According to GGA-PBEsol, Mn2FeAl (No. 123) has an elastic tensor component C13 of 164.2 GPa, an elastic tensor component C33 of 210.9 GPa, an elastic tensor component C44 of 180.4 GPa, a highest phonon frequency at q = 0 for the cell used in the calculation of 409.3 cm⁻¹, a largest on-site spin moment of 1.825 μB and a ν_H of 0.276.